Simulation summary

Formula & Symmetry & Case & Theory & Remark & Specific surface energy [J m-2] \\
\hline
hafnium nitride (Hf3N4) & No. 12 & (001) surface, 10.8 Å slab & DFT-PBEsol & - & 1.42 \\
Mg3Ti4Co4Cu3Sb7 & R3 & (3-1-24) surface, no spin & DFT-r2SCAN & may be polar & 1.43 \\
calcium zinc gallium silicide (CaZn2GaSi) & No. 119 & (100) surface, 4.0 Å slab & HSEsol & doubtful: it includes the strain energy of another functional's geometry & 0.92 \\
Y8CoAl7W8O48 (010) & No. 1 & ISPIN = 1 & r²SCAN+rVV10 & may be polar & 1.79 \\
Rb2BrCl5 & Pmc21 & (010) surface & r²SCAN+rVV10 & - & 0.20 \\
aluminum telluride (Al3Te5) & No. 58 & (001) surface & DFT-r2SCAN & - & 0.31 \\
Ta2BC (111) & No. 63 & - & DFT-r2SCAN & - & 2.27 \\
ordered Mg0.5Zn0.5O (001) & No. 123 & - & DFT-r2SCAN & - & 0.97 \\
titanium oxide (Ti8O13) & No. 148 & (10-11) surface & DFT-r2SCAN & - & 0.95 \\
LiBe5NOF12 (01-1) & No. 1 & - & r²SCAN+rVV10 & perhaps lowered by a distortion & 0.55 \\
sodium palladium silicide (NaPd5Si2) & No. 71 & (001) surface & DFT-r2SCAN & - & 1.17 \\
Hg2CdSeS2 (100) & No. 36 & outermost layer HgS, subsurface CdSe & r²SCAN+rVV10 & - & 0.30 \\
Rh3Sn2Si & P-62m & (11-21) surface & DFT-r2SCAN & - & 1.47 \\
Hf7Ta9N24 & R-3 & (40-41) surface & DFT-r2SCAN & - & 1.30 \\
Be2Ge2AsP3 & C2 & (001) surface, ending in half a plane of As over Be & DFT-r2SCAN & - & 1.19 \\
ordered Mg0.25Cd0.25Hg0.5Te (11-20) & No. 160 & 11.5 Å slab & DFT-PBEsol & - & 0.24 \\
ordered Ba1.5Sr1.5AsN (10-12) & No. 194 & - & r²SCAN+rVV10 & perhaps lowered by a distortion & 0.69 \\
hafnium iron silicide (Hf3Fe2Si3) & No. 63 & (010) surface, ISPIN = 1 & DFT-PBEsol & - & 1.99 \\
aluminum phosphide (AlP) & No. 136 & (001) surface, 3.9 Å slab & WC & doubtful: it includes the strain energy of another functional's geometry & 0.83 \\
Ta2Os3IrAl2 intermetallic & No. 224 & (111) surface & DFT-r2SCAN & - & 2.84 \\
rhenium manganese boride (ReMn2B) & No. 63 & (131) surface & DFT-r2SCAN & - & 2.86 \\
monoclinic As2Te3 (40-1) & - & - & DFT-r2SCAN & - & 0.11 \\
MoOF4 (130) & No. 79 & - & DFT-r2SCAN & - & 0.06 \\
NiTeO4 (010) & No. 14 & - & r²SCAN+U & - & 1.16 \\
SeO2 (001) & No. 92 & - & r²SCAN+rVV10 & perhaps lowered by a distortion & 0.36 \\
Ta3Mo8 intermetallic & No. 12 & (100) surface, 11.3 Å slab & PET-MAD-S 1.6 (machine-learned potential) & - & 3.49 \\
YbZnIn intermetallic & No. 194 & (10-10) surface, outermost layer ZnIn, subsurface 2 Yb & DFT-r2SCAN & - & 1.34 \\
Na2SiP2 (010) & No. 72 & - & DFT-r2SCAN & - & 0.34 \\
ZrSI (010) & No. 63 & - & r²SCAN+rVV10 & - & 0.09 \\
ordered PtGe0.5Si0.5 (010) & No. 26 & 12.0 Å slab & DFT-HSE06 & doubtful: it includes the strain energy of another functional's geometry & 1.97 \\
scandium titanium rhodium boride (Sc8Ti9RhB36) & No. 166 & (01-12) surface & DFT-PBEsol & - & 2.98 \\
lead niobium oxide (PbNb2O6) & No. 160 & (02-21) surface & DFT-PBEsol & perhaps lowered by a distortion & 0.68 \\